According to PET-MAD-S 1.6+D3(BJ) (machine-learned potential), Li₄V₄Os₄SnPb₃ (P4̄3m, #215) has a unit cell volume of 242.5 Å³, a number of atoms in the cell of 16 and a volume per atom of 15.15 Å³.
According to PBEsol, Ni₄SbAs₃ (P3̄m1, #164) has a cell volume V of 234.6 Å³ and a number of atoms in the cell of 16.